{"formula": "YVIr2Sb2", "sg": "Pmn21, #31", "xc": "DFT-r2SCAN", "unit cell volume [Å³]": 249.6, "number of formula units Z": 2}
{"formula": "InGaAs2", "sg": "P3m1, #156", "xc": "DFT (LDA)", "unit cell volume [Å³]": 99.60, "number of atoms in the cell": 4}
{"formula": "Ga2In2AsSb3", "sg": "Pm, #6", "xc": "PET-OMat-S+D3(BJ) (machine-learned potential)", "unit cell volume [Å³]": 242.2, "number of formula units Z": 1}
{"formula": "Ce2FeO4", "sg": "I4/mmm", "xc": "SevenNet-l3i5 (machine-learned potential)", "remark": "doubtful: it relaxed to a cell whose proportions differ from the given one's by over 8%", "unit cell volume [Å³]": 195.1, "number of atoms in the cell": 14, "volume per atom [Å³]": 13.94}
{"formula": "BaSrO2", "sg": "P-6m2, #187", "xc": "PET-MAD-S 1.6 (machine-learned potential)", "unit cell volume [Å³]": 74.88, "number of formula units Z": 1}
{"formula": "lithium nitride", "sg": "P6/mmm, #191", "xc": "DFT (LDA)", "unit cell volume (Z = 1) [Å³]": 43.06}
{"formula": "AgIn", "sg": "P3m1, #156", "xc": "SCAN", "unit cell volume [Å³]": 83.10, "number of formula units Z": 2}
{"formula": "Ga4As2PSb", "sg": "I-4, #82", "xc": "DFT-r2SCAN", "unit cell volume [Å³]": 375.8, "number of formula units Z": 2}
{"formula": "strontium orthogermanate", "sg": "P21/m, #11", "xc": "AM05", "unit cell volume (Z = 2) [Å³]": 222.3, "volume per atom [Å³]": 15.88}
{"formula": "B20 CoSi", "sg": "P213", "xc": "DFT-PBEsol", "unit cell volume [Å³]": 85.11, "number of atoms in the cell": 8}
{"formula": "Rb4Np3PuSe8", "sg": "R-3m, #166", "xc": "r2SCAN+rVV10", "unit cell volume (hexagonal axes, 48 atoms) [Å³]": 1533}
{"formula": "Zr6FeTe2", "sg": "P-62m, #189", "xc": "DFT-r2SCAN", "unit cell volume [Å³]": 192.2, "number of formula units Z": 1}